Task: estimate the DFT (r2SCAN) result for V4MnAl (C2/m).
Answer: unit cell volume 161.6 Å³ and number of formula units Z 2

Q: What does DFT (r2SCAN) give for Y6RuRh5 (Cmmm)?
A: The conventional cell volume (Z = 2) is 476.4 Å³.

Task: estimate the EAM (force field) result for CoAg3Cu2 (P3m1).
Answer: volume of the unit cell 88.18 Å³, number of formula units Z 1 and volume per atom 14.70 Å³

Task: estimate the N12 result for cadmium(II) oxide (Pm-3n).
Answer: unit cell volume 240.3 Å³ and number of atoms in the cell 12

Q: What does SevenNet-l3i5 (machine-learned potential) give for In2Al5Sb7 (I-4m2)?
A: The unit cell volume is 895.1 Å³ and the number of formula units Z is 2.

Task: estimate the hybrid DFT (HSE06) result for BaSrLaFeO6 (F-43m) (remark: not the ground state).
Answer: unit cell volume (Z = 4) 575.6 Å³

Q: What does r2SCAN+U give for K2NiF5 (P4/mmm)?
A: The unit cell volume (Z = 1) is 128.4 Å³.

Task: estimate the PET-OMAD-S (machine-learned potential) result for InYAl2N4 (Cm).
Answer: unit cell volume 215.4 Å³, number of formula units Z 2 and volume per atom 13.46 Å³

Q: What does DFT (r2SCAN) give for Y6CoBiSb (P-6)?
A: The unit cell volume (Z = 1) is 246.4 Å³.

Q: What does PET-OMAD-S+D3(BJ) (machine-learned potential) give for Ga2SeS (P3m1)?
A: The unit-cell volume is 171.8 Å³ and the number of atoms in the cell is 8.

Q: What does rVV10 give for YAu3 (Pmmn)?
A: The conventional cell volume is 166.2 Å³, the number of atoms in the cell is 8 and the volume per atom is 20.77 Å³.

Q: What does DFT (PBEsol) give for TiNbCN (R3m)?
A: The unit cell volume (hexagonal axes, Z = 3) is 122.4 Å³.

Task: estimate the optB86b-vdW result for SrAuSn2Si (I4mm).
Answer: unit cell volume (10 atoms) 246.3 Å³ and volume per atom 24.63 Å³

Task: estimate the DFT (PBEsol) result for Hf3Si3N8 (R3).
Answer: unit-cell volume (hexagonal axes, 42 atoms) 481.6 Å³

Task: estimate the r2SCAN+U result for Na3CoO4 (Fmm2).
Answer: conventional cell volume (32 atoms) 404.2 Å³ and volume per atom 12.63 Å³

Task: estimate the GFN1-xTB (tight binding) result for W3VS8 (Pmm2).
Answer: unit-cell volume 198.3 Å³ and number of formula units Z 1

Q: What does RPBE give for PbFeO(BO3) (Pnma)?
A: The conventional cell volume is 393.7 Å³ and the number of formula units Z is 4.

Q: What does DFT (PBEsol) give for Ti3V3Ir2 (R32)?
A: The cell volume (hexagonal axes) is 339.4 Å³ and the number of atoms in the cell is 24.

Task: estimate the DFT (r2SCAN) result for K5Na7O6 (C2).
Answer: unit cell volume (Z = 2) 615.2 Å³

Task: estimate the DFT (r2SCAN) result for LaYbAl3O7 (P21).
Answer: cell volume V (24 atoms) 314.4 Å³ and volume per atom 13.10 Å³

Q: What does r2SCAN+rVV10 give for CaSn(CO3)2 (P21)?
A: The conventional cell volume is 259.0 Å³, the number of atoms in the cell is 20 and the volume per atom is 12.95 Å³.

Q: What does DFT (PBE) give for CuPt-type InGaAs2?
A: The cell volume (hexagonal axes, 12 atoms) is 320.3 Å³ and the volume per atom is 26.70 Å³.

Task: estimate the DFT (PBE) result for Li2MgCd (Fm-3m).
Answer: conventional cell volume 299.8 Å³ and number of formula units Z 4

Task: estimate the r2SCAN+rVV10 result for RbNa2YI6 (R3).
Answer: volume of the unit cell (hexagonal axes) 1242 Å³ and number of atoms in the cell 30